Within DFT (LDA), PtTaF6 (space group C2/m) is found to have an electronic density of states near the Fermi level (within about 0.2 eV) of 0.488 states/eV per atom.

The (001) surface of CsF2 (space group #139) (10.7-Å-thick slab) was studied in r²SCAN+SOC, where its electronic density of states near the Fermi level (within about 0.2 eV) equals 0.835 states/eV per atom.